| Formula | Symmetry | Theory | Remark | Result |
|---|---|---|---|---|
| AgF6KPt | P312 | r2SCAN | - | cell volume (Z = 1) 157.2 Å³ |
| CaLa3Mg5 | I4_1/amd | r2SCAN | - | conventional cell volume (72 atoms) 2216 Å³ |
| Be4Pd3Rh | Im-3m | r2SCAN | - | unit cell volume 174.6 Å³; number of formula units Z 2 |
| KO | Cmce | r2SCAN | - | volume of the conventional unit cell (16 atoms) 300.6 Å³ |
| Co3O8P2 | P-1 | MACE-MPA-0 (machine-learned potential) | - | volume of the unit cell (13 atoms) 154.4 Å³; volume per atom 11.87 Å³ |
| AlMnPtRu | F-43m | r2SCAN | - | unit cell volume 221.5 Å³; number of formula units Z 4 |
| Fe3O4 | Fd-3m | PBEsol | not the ground state | unit cell volume 524.2 Å³; number of formula units Z 8 |
| Al2AsSb | P-4m2 | PBEsol | - | unit cell volume 103.5 Å³; number of formula units Z 1 |
| O2Si | P6_322 | r2SCAN | - | unit cell volume 188.1 Å³; number of formula units Z 4 |
| F6Ni2Sr | P-31m | r²SCAN+U | - | unit cell volume 124.9 Å³; number of formula units Z 1 |
| Ga2NP | P4/mmm | HSE06 | - | volume of the unit cell 52.99 Å³; number of atoms in the cell 4 |
| Au6InSn | Pmmm | PBEsol | - | conventional cell volume 149.9 Å³; number of atoms in the cell 8 |
| Mg2Hg4Se3S3 | P1 | PBEsol | - | unit cell volume 312.4 Å³; number of atoms in the cell 12 |
| V2CTe | P63/mmc | PET-MAD-S 1.6 (machine-learned potential) | - | unit cell volume 111.7 Å³; number of atoms in the cell 8; volume per atom 13.96 Å³ |
| Cs2InF5 | P4/mmm | SevenNet-l3i5 (machine-learned potential) | - | unit cell volume (Z = 1) 197.7 Å³ |
| GeO6Y2Zn | R-3 | MS1 | - | unit cell volume (hexagonal axes, Z = 3) 339.4 Å³ |